Calculated properties

Crystal; Symmetry; Method; Result
Cu2CdSnSeS3; Cm; HSEsol; "unit-cell volume (16 atoms) 343.7 Å³; volume per atom 21.48 Å³"
KPb; R-3m; r2SCAN+rVV10; "conventional cell volume (hexagonal axes, Z = 6) 459.0 Å³; volume per atom 38.25 Å³"